Simulation summary

Task: estimate the r²SCAN+SOC result for electrons in rhombohedral cesium lead fluoride.
Answer: Seebeck coefficient at 900 K (doping 1e+18 per cm³) -590 μV/K, Seebeck coefficient at 900 K (doping 1e+19 per cm³) -392 μV/K, Seebeck coefficient at 900 K (doping 1e+20 per cm³) -200 μV/K and Seebeck coefficient at 900 K (doping 1e+21 per cm³) -60 μV/K

Q: What does r²SCAN+SOC give for holes in antifluorite Rb2Te in Fm-3m (remark: The holes are so heavy that they may hop rather than move in bands, which the calculation assumes)?
A: The Seebeck coefficient at 900 K (doping 1e+18 per cm³) is 810 μV/K, the Seebeck coefficient at 900 K (doping 1e+19 per cm³) is 612 μV/K, the Seebeck coefficient at 900 K (doping 1e+20 per cm³) is 413 μV/K and the Seebeck coefficient at 900 K (doping 1e+21 per cm³) is 212 μV/K.

Q: What does r²SCAN+SOC give for electrons in AgIn5S8 in F-43m (remark: The undoped crystal's own electrons and holes change the coefficient by 10 μV/K or more up to 10¹⁸ per cm³ at 600 K and up to 10¹⁹ at 900 K, and the second set's often at heavier doping and lower temperature too. Those values hang on the gap, and on giving electrons and holes the same relaxation time. r2SCAN usually makes a gap too narrow. HSE06 gives these bands a gap of 0.95 eV)?
A: The Seebeck coefficient at 900 K (doping 1e+18 per cm³) is -173 μV/K, the Seebeck coefficient at 900 K (doping 1e+19 per cm³) is -164 μV/K and the Seebeck coefficient at 900 K (doping 1e+20 per cm³) is -69 μV/K.

Task: estimate the r²SCAN+SOC result for holes in Ag2HgSnTeSe3 in Cm (remark: The undoped crystal's own electrons and holes change the coefficient by 10 μV/K or more up to 10¹⁹ per cm³ at 300 K, up to 10²⁰ at 600 K and up to 10²⁰ at 900 K, and the second set's often at heavier doping and lower temperature too. Those values, of which some even have their sign reversed, hang on the gap, and on giving electrons and holes the same relaxation time. r2SCAN can close a real gap. HSE06 gives these bands a gap of 0.23 eV).
Answer: Seebeck coefficient at 900 K (doping 1e+18 per cm³) -44 μV/K, Seebeck coefficient at 900 K (doping 1e+19 per cm³) -15 μV/K, Seebeck coefficient at 900 K (doping 1e+20 per cm³) 170 μV/K and Seebeck coefficient at 900 K (doping 1e+21 per cm³) 127 μV/K

Task: estimate the r²SCAN+SOC result for electrons in LaCuMgSe3 in P21/m (remark: The undoped crystal's own electrons and holes change the coefficient by 10 μV/K or more up to 10¹⁸ per cm³ at 900 K, and the second set's often at heavier doping and lower temperature too. Those values hang on the gap, and on giving electrons and holes the same relaxation time. r2SCAN usually makes a gap too narrow. HSE06 gives these bands a gap of 1.49 eV).
Answer: Seebeck coefficient at 900 K (doping 1e+18 per cm³) -528 μV/K, Seebeck coefficient at 900 K (doping 1e+19 per cm³) -374 μV/K, Seebeck coefficient at 900 K (doping 1e+20 per cm³) -188 μV/K and Seebeck coefficient at 900 K (doping 1e+21 per cm³) -68 μV/K

Task: estimate the HSE06+SOC result for holes in BiInSe3 in Cmc21.
Answer: Seebeck coefficient at 900 K (doping 1e+18 per cm³) 688 μV/K, Seebeck coefficient at 900 K (doping 1e+19 per cm³) 500 μV/K, Seebeck coefficient at 900 K (doping 1e+20 per cm³) 306 μV/K and Seebeck coefficient at 900 K (doping 1e+21 per cm³) 128 μV/K

Q: What does r²SCAN+SOC give for electrons in BaGeS$_{2}$ in P2$_{1}$/c?
A: The Seebeck coefficient at 900 K (doping 1e+18 per cm³) is -714 μV/K, the Seebeck coefficient at 900 K (doping 1e+19 per cm³) is -516 μV/K, the Seebeck coefficient at 900 K (doping 1e+20 per cm³) is -321 μV/K and the Seebeck coefficient at 900 K (doping 1e+21 per cm³) is -142 μV/K.

Q: What does HSE06+SOC give for holes in lanthanum yttrium nitride LaY$_{2}$N$_{3}$ in C2/m?
A: The Seebeck coefficient at 900 K (doping 1e+18 per cm³) is 629 μV/K, the Seebeck coefficient at 900 K (doping 1e+19 per cm³) is 564 μV/K, the Seebeck coefficient at 900 K (doping 1e+20 per cm³) is 370 μV/K and the Seebeck coefficient at 900 K (doping 1e+21 per cm³) is 189 μV/K.

Q: What does r²SCAN+SOC give for electrons in magnesium molybdate (MgMoO$_{4}$) in I4$_{1}$/amd?
A: The Seebeck coefficient at 900 K (doping 1e+18 per cm³) is -772 μV/K, the Seebeck coefficient at 900 K (doping 1e+19 per cm³) is -574 μV/K, the Seebeck coefficient at 900 K (doping 1e+20 per cm³) is -378 μV/K and the Seebeck coefficient at 900 K (doping 1e+21 per cm³) is -199 μV/K.

Task: estimate the HSE06+SOC result for electrons in barium silver arsenide BaAgAs in P6$_{3}$/mmc.
Answer: Seebeck coefficient at 900 K (doping 1e+18 per cm³) -229 μV/K, Seebeck coefficient at 900 K (doping 1e+19 per cm³) -492 μV/K, Seebeck coefficient at 900 K (doping 1e+20 per cm³) -315 μV/K and Seebeck coefficient at 900 K (doping 1e+21 per cm³) -152 μV/K

Q: What does HSE06+SOC give for holes in niobium dioxide (NbO$_{2}$) in P2$_{1}$/c?
A: The Seebeck coefficient at 900 K (doping 1e+18 per cm³) is 386 μV/K, the Seebeck coefficient at 900 K (doping 1e+19 per cm³) is 596 μV/K, the Seebeck coefficient at 900 K (doping 1e+20 per cm³) is 405 μV/K and the Seebeck coefficient at 900 K (doping 1e+21 per cm³) is 216 μV/K.

Task: estimate the HSE06+SOC result for electrons in BaSiTe3 in P-1.
Answer: Seebeck coefficient at 900 K (doping 1e+18 per cm³) -708 μV/K, Seebeck coefficient at 900 K (doping 1e+19 per cm³) -511 μV/K, Seebeck coefficient at 900 K (doping 1e+20 per cm³) -313 μV/K and Seebeck coefficient at 900 K (doping 1e+21 per cm³) -118 μV/K

Q: What does HSE06+SOC give for holes in Cu$_{2}$SiSe$_{3}$ in Cc?
A: The Seebeck coefficient at 900 K (doping 1e+18 per cm³) is 698 μV/K, the Seebeck coefficient at 900 K (doping 1e+19 per cm³) is 500 μV/K, the Seebeck coefficient at 900 K (doping 1e+20 per cm³) is 308 μV/K and the Seebeck coefficient at 900 K (doping 1e+21 per cm³) is 139 μV/K.

Q: What does HSE06+SOC give for holes in Sr$_{2}$ScO$_{3}$F in P4/nmm?
A: The Seebeck coefficient at 900 K (doping 1e+18 per cm³) is 751 μV/K, the Seebeck coefficient at 900 K (doping 1e+19 per cm³) is 553 μV/K, the Seebeck coefficient at 900 K (doping 1e+20 per cm³) is 356 μV/K and the Seebeck coefficient at 900 K (doping 1e+21 per cm³) is 182 μV/K.

Q: What does HSE06+SOC give for holes in barium peroxide (BaO$_{2}$) in C2/c?
A: The Seebeck coefficient at 900 K (doping 1e+18 per cm³) is 890 μV/K, the Seebeck coefficient at 900 K (doping 1e+19 per cm³) is 692 μV/K, the Seebeck coefficient at 900 K (doping 1e+20 per cm³) is 494 μV/K and the Seebeck coefficient at 900 K (doping 1e+21 per cm³) is 297 μV/K.

Q: What does HSE06+SOC give for holes in Li$_{2}$ZrTeO$_{6}$ in R3?
A: The Seebeck coefficient at 900 K (doping 1e+18 per cm³) is 894 μV/K, the Seebeck coefficient at 900 K (doping 1e+19 per cm³) is 696 μV/K, the Seebeck coefficient at 900 K (doping 1e+20 per cm³) is 498 μV/K and the Seebeck coefficient at 900 K (doping 1e+21 per cm³) is 301 μV/K.

Q: What does HSE06+SOC give for electrons in Ca$_{2}$BN$_{2}$F in Pnma?
A: The Seebeck coefficient at 900 K (doping 1e+18 per cm³) is -633 μV/K, the Seebeck coefficient at 900 K (doping 1e+19 per cm³) is -437 μV/K, the Seebeck coefficient at 900 K (doping 1e+20 per cm³) is -257 μV/K and the Seebeck coefficient at 900 K (doping 1e+21 per cm³) is -113 μV/K.

Q: What does r²SCAN+SOC give for holes in calcium nitride fluoride (Ca$_{2}$NF) in Fd$\bar{3}$m (remark: The holes are so heavy that they may hop rather than move in bands, which the calculation assumes)?
A: The Seebeck coefficient at 900 K (doping 1e+18 per cm³) is 932 μV/K, the Seebeck coefficient at 900 K (doping 1e+19 per cm³) is 734 μV/K, the Seebeck coefficient at 900 K (doping 1e+20 per cm³) is 535 μV/K and the Seebeck coefficient at 900 K (doping 1e+21 per cm³) is 336 μV/K.

Q: What does r²SCAN+SOC give for electrons in Cd3ZnS4 in P-43m?
A: The Seebeck coefficient at 900 K (doping 1e+18 per cm³) is -413 μV/K, the Seebeck coefficient at 900 K (doping 1e+19 per cm³) is -223 μV/K and the Seebeck coefficient at 900 K (doping 1e+20 per cm³) is -81 μV/K.

Q: What does r²SCAN+SOC give for holes in Ba$_{2}$Ca(PO$_{4}$)$_{2}$ in C2/m (remark: The holes are so heavy that they may hop rather than move in bands, which the calculation assumes)?
A: The Seebeck coefficient at 900 K (doping 1e+18 per cm³) is 843 μV/K, the Seebeck coefficient at 900 K (doping 1e+19 per cm³) is 645 μV/K, the Seebeck coefficient at 900 K (doping 1e+20 per cm³) is 446 μV/K and the Seebeck coefficient at 900 K (doping 1e+21 per cm³) is 249 μV/K.

Q: What does r²SCAN+SOC give for holes in Ba2Sr2As2O in I4/mmm (remark: The undoped crystal's own electrons and holes change the coefficient by 10 μV/K or more up to 10¹⁸ per cm³ at 900 K, and the second set's often at heavier doping and lower temperature too. Those values hang on the gap, and on giving electrons and holes the same relaxation time. r2SCAN usually makes a gap too narrow. HSE06 gives these bands a gap of 1.07 eV)?
A: The Seebeck coefficient at 900 K (doping 1e+18 per cm³) is 447 μV/K, the Seebeck coefficient at 900 K (doping 1e+19 per cm³) is 398 μV/K, the Seebeck coefficient at 900 K (doping 1e+20 per cm³) is 224 μV/K and the Seebeck coefficient at 900 K (doping 1e+21 per cm³) is 125 μV/K.

Q: What does HSE06+SOC give for electrons in silver magnesium aluminum sulfide AgMg$_{2}$AlS$_{4}$ in I$\bar{4}$2m?
A: The Seebeck coefficient at 900 K (doping 1e+18 per cm³) is -465 μV/K, the Seebeck coefficient at 900 K (doping 1e+19 per cm³) is -271 μV/K and the Seebeck coefficient at 900 K (doping 1e+20 per cm³) is -109 μV/K.

Task: estimate the HSE06+SOC result for electrons in Ba$_{3}$SrZn$_{2}$W$_{2}$O$_{12}$ in R3m.
Answer: Seebeck coefficient at 900 K (doping 1e+18 per cm³) -787 μV/K, Seebeck coefficient at 900 K (doping 1e+19 per cm³) -589 μV/K, Seebeck coefficient at 900 K (doping 1e+20 per cm³) -391 μV/K and Seebeck coefficient at 900 K (doping 1e+21 per cm³) -195 μV/K

Q: What does HSE06+SOC give for electrons in magnesium nitride (Mg$_{3}$N$_{2}$) in R$\bar{3}$c?
A: The Seebeck coefficient at 900 K (doping 1e+18 per cm³) is -440 μV/K, the Seebeck coefficient at 900 K (doping 1e+19 per cm³) is -247 μV/K and the Seebeck coefficient at 900 K (doping 1e+20 per cm³) is -91 μV/K.

Q: What does r²SCAN+SOC give for holes in Al5O3N3 in Pmm2?
A: The Seebeck coefficient at 900 K (doping 1e+18 per cm³) is 774 μV/K, the Seebeck coefficient at 900 K (doping 1e+19 per cm³) is 576 μV/K, the Seebeck coefficient at 900 K (doping 1e+20 per cm³) is 376 μV/K and the Seebeck coefficient at 900 K (doping 1e+21 per cm³) is 170 μV/K.

Q: What does r²SCAN+SOC give for electrons in lithium fluorosulfonate (LiSO$_{3}$F) in C2/m?
A: The Seebeck coefficient at 900 K (doping 1e+18 per cm³) is -581 μV/K, the Seebeck coefficient at 900 K (doping 1e+19 per cm³) is -384 μV/K, the Seebeck coefficient at 900 K (doping 1e+20 per cm³) is -195 μV/K and the Seebeck coefficient at 900 K (doping 1e+21 per cm³) is -62 μV/K.

Q: What does r²SCAN+SOC give for holes in CaB$_{2}$S$_{3}$O$_{13}$ in P2$_{1}$/m (remark: The holes are so heavy that they may hop rather than move in bands, which the calculation assumes)?
A: The Seebeck coefficient at 900 K (doping 1e+18 per cm³) is 853 μV/K, the Seebeck coefficient at 900 K (doping 1e+19 per cm³) is 655 μV/K, the Seebeck coefficient at 900 K (doping 1e+20 per cm³) is 456 μV/K and the Seebeck coefficient at 900 K (doping 1e+21 per cm³) is 259 μV/K.

Q: What does HSE06+SOC give for electrons in Mg3Te2Se in Cc?
A: The Seebeck coefficient at 900 K (doping 1e+18 per cm³) is -458 μV/K, the Seebeck coefficient at 900 K (doping 1e+19 per cm³) is -270 μV/K and the Seebeck coefficient at 900 K (doping 1e+20 per cm³) is -147 μV/K.

Q: What does r²SCAN+SOC give for electrons in Zn$_{2}$Sn$_{2}$Sb$_{3}$As in C2 (remark: The undoped crystal's own electrons and holes change the coefficient by 10 μV/K or more up to 10¹⁸ per cm³ at 300 K, up to 10¹⁹ at 600 K and up to 10¹⁹ at 900 K, and the second set's often at heavier doping and lower temperature too. Those values hang on the gap, and on giving electrons and holes the same relaxation time. r2SCAN usually makes a gap too narrow. HSE06 gives these bands a gap of 0.35 eV)?
A: The Seebeck coefficient at 900 K (doping 1e+18 per cm³) is -84 μV/K.

Task: estimate the r²SCAN+SOC result for electrons in yttrium niobium sulfide YNb$_{3}$S$_{6}$ in P6$_{3}$/mcm (remark: The undoped crystal's own electrons and holes change the coefficient by 10 μV/K or more up to 10¹⁸ per cm³ at 600 K and up to 10¹⁹ at 900 K, and the second set's often at heavier doping and lower temperature too. Those values hang on the gap, and on giving electrons and holes the same relaxation time. r2SCAN usually makes a gap too narrow. HSE06 gives these bands a gap of 0.85 eV).
Answer: Seebeck coefficient at 900 K (doping 1e+19 per cm³) -329 μV/K and Seebeck coefficient at 900 K (doping 1e+20 per cm³) -246 μV/K

Q: What does r²SCAN+SOC give for holes in MgCd2ZnTe4 in I-4?
A: The Seebeck coefficient at 900 K (doping 1e+18 per cm³) is 643 μV/K, the Seebeck coefficient at 900 K (doping 1e+19 per cm³) is 445 μV/K, the Seebeck coefficient at 900 K (doping 1e+20 per cm³) is 253 μV/K and the Seebeck coefficient at 900 K (doping 1e+21 per cm³) is 103 μV/K.

Q: What does r²SCAN+SOC give for electrons in SnSe2 in R-3m (remark: The undoped crystal's own electrons and holes change the coefficient by 10 μV/K or more up to 10¹⁸ per cm³ at 600 K and up to 10¹⁹ at 900 K, and the second set's often at heavier doping and lower temperature too. Those values hang on the gap, and on giving electrons and holes the same relaxation time. r2SCAN usually makes a gap too narrow. HSE06 gives these bands a gap of 0.95 eV)?
A: The Seebeck coefficient at 900 K (doping 1e+18 per cm³) is -167 μV/K, the Seebeck coefficient at 900 K (doping 1e+19 per cm³) is -263 μV/K, the Seebeck coefficient at 900 K (doping 1e+20 per cm³) is -216 μV/K and the Seebeck coefficient at 900 K (doping 1e+21 per cm³) is -74 μV/K.